First-principles data

orthorhombic CuIr5Ti6 (Immm, orthorhombic), 193Ir Mössbauer spectroscopy; r²SCAN; mean isomer shift against Ir metal: 1.54 mm/s
Ta4WIr5 (P4/mmm), 193Ir Mössbauer spectrum; r²SCAN; mean isomer shift against Ir metal: 0.87 mm/s